Computed values

HSE gives a nitrogen–hydrogen defect pair (N$_{i}$–H$_{i}$) in 4H-SiC a total magnetic moment in charge state +1 of 1 Bohr magnetons and a total magnetic moment in charge state 0 of 0 Bohr magnetons. r2SCAN+rVV10 gives GaTiSe3 (Pnma) a d$_{NN}$(Ga–Se) of 2.38 angstrom and a d$_{NN}$(Ti–Se) of 2.53 angstrom. r2SCAN+U gives monoclinic K$_3$Sr$_2$PuO$_6$ (C2/m, #12) a V$_{zz}$(Sr) of 8.37 ×10²¹ V/m², an electric field gradient asymmetry η at the strontium nucleus of 0.02, a Sr quadrupolar coupling magnitude of 61.7 MHz and a highest pure quadrupole resonance frequency of strontium of 10.3 MHz. r²SCAN gives tetragonal BaSr$_3$Zn$_4$ (P4/mmm, #123) a σ$_{abs}$/V for a small spherical nanoparticle in water at λ = 400–700 nm of 38 μm²/μm³ and a σ$_{abs}$/V for a small spherical nanoparticle in water at λ = 700–1350 nm of 7.0 μm²/μm³. r²SCAN gives CaCo3Cu5 (P2/m) a volume of 13.5 Å³/atom. rVV10 gives rhombohedral GaSb$_3$Se$_4$Te$_2$ (R3m, #160) (remark: without LO-TO splitting) a highest optical phonon frequency at Γ of 185 cm⁻¹. GGA-PBEsol gives chalcopyrite CuGaSe$_2$ (at 2 GPa) a lowest optical phonon frequency at Γ (imaginary shown as negative) of 60.05 cm⁻¹, an average κ$_L$ at 300 K of 10.71 W/(m·K), a basal-plane (⊥ c) lattice thermal conductivity at T = 300 K of 10.57 W/(m·K), a κ$_L$ along the c axis at 300 K of 10.99 W/(m·K) and a mean κ$_{lat}$ of the monoisotopic crystal at T = 300 K of 10.85 W/(m·K). r²SCAN predicts that CoPt6Al (P4/mmm) has a theoretical VBM–CBM gap of 0.00 eV. r2SCAN+rVV10 predicts that orthorhombic BaGeSe$_2$ (Pmc2$_1$, #26) has a V$_{zz}$(Ba) of -6.34 ×10²¹ V/m², an electric field gradient asymmetry η at the barium nucleus of 0.06, a Ba quadrupolar coupling magnitude of 36.2 MHz, a highest pure quadrupole resonance frequency of barium of 18.1 MHz, a V$_{zz}$(Ge) of -14.4 ×10²¹ V/m² and an electric field gradient asymmetry η at the germanium nucleus of 0.07. r²SCAN gives monoclinic Li$_4$Sr$_3$Ge$_2$N$_6$ (C2/m, #12) a strongest infrared line wavenumber of 688 cm⁻¹, an infrared intensity I$_{IR}$ of the strongest IR-active phonon of 2318 km/mol, an infrared intensity sum of 12369 km/mol and a frequency of the highest polar LO mode of 787 cm⁻¹. GGA-PBEsol gives SrScAgS3 (Cmcm) (on the lattice of SrScAgSe3) (remark: without LO-TO splitting) a highest optical phonon frequency at Γ of 284 cm⁻¹. HSE predicts that Cs3UI2Cl6 (C2/m) has a theoretical smallest valence-to-conduction band separation at the same k-point of 1.71 eV. PET-OMat-S (machine-learned potential) gives rhombohedral BeZn$_4$S$_3$Te$_2$ (R3m, #160) (+2% biaxial strain in the (10-10) plane, other dimensions held) a lowest optical phonon frequency at Γ (imaginary shown as negative) of 34.25 cm⁻¹. r2SCAN+rVV10 gives monoclinic Cs$_2$SmYS$_4$ (P2/m, #10) a m$_h$* (∥ b) of 0.71 m₀, a hole eff. mass (a direction) of 0.72 m₀ and an out-of-plane hole effective mass (⊥ ab) of 4.3 m₀. r²SCAN predicts that Zn3P2O8 (P-1) (-2.25% uniaxial strain along [010]) has an electron effective mass of 0.43 m₀. derived from G0W0@HSE06 predicts that monoclinic Pr$_2$SnSi$_2$S$_8$ (Cc, #9) (remark: 4f levels left out) has a band gap increase from HSE06 to G0W0 of 0.72 eV.